Calculated properties

Crystal  Space group  Method  Result
Li₂Mg₃Te₄  P3̄m1, No. 164  HSEsol  volume of the conventional unit cell 218.1 Å³; number of atoms in the cell 9
Gd₃Mg₃CuGa₂  P6̄2m, No. 189  r2SCAN  volume of the conventional unit cell (Z = 1) 202.9 Å³
In3Al2P2As3  R3m  HSE06  volume of the conventional unit cell (hexagonal axes) 752.8 Å³; number of formula units Z 3; volume per atom 25.09 Å³
Na₄Ni₃F₁₂  R3̄, No. 148  r2SCAN+U  volume of the conventional unit cell (hexagonal axes) 677.2 Å³; number of formula units Z 3; volume per atom 11.88 Å³